First-principles data

DFT-r2SCAN run on AlZn2Rh4Hf [P4/mmm, #123] finished: states at the Fermi level = 0.22 per eV per atom
rev-vdW-DF2 run on Ge2TeSe6 [C2/m], -0.8% biaxial strain in the (010) plane finished: density of states within about 0.2 eV of the Fermi level = 0.241 states/eV per atom, energy relative to the unstrained cell = 0.740 meV/atom, mean in-plane stress, positive in tension = -0.542 GPa
DFT-r2SCAN run on ZnPt9Hf2 [P4/mmm, #123] finished: field gradient's asymmetry (Hf) = 0.00, field gradient Vzz (Zn) = 0.57 ×10²¹ V/m², field gradient's asymmetry (Zn) = 0.00
DFT-r2SCAN run on α-quartz silicon dioxide [P3_221, #154], O_i finished: transition level above valence band (+1/0) = 0.28 eV, transition level above valence band (0/-1) = 3.10 eV, transition level above valence band (-1/-2) = 3.79 eV